Calculated properties

Crystal	Space group	Case	Method	Remark	Result
YCuC	P42/mmc	gap: HSE06	Meep, on r²SCAN	-	two-pitch best-focus delta of the mask 6.1 nm; dense L/S contrast of the mask 97.9 %
Mn2BeB	Amm2	gap: HSE06	an index that was given by hand	with an index that was given by hand	two-pitch best-focus delta of the mask 5.7 nm; thickness giving an optical density (OD) of 3 at a wavelength of 193 nm 51 nm; dense L/S contrast of the mask 97.1 %; n_film(193 nm) 2.20; extinction coefficient k of the film at 193 nm 2.04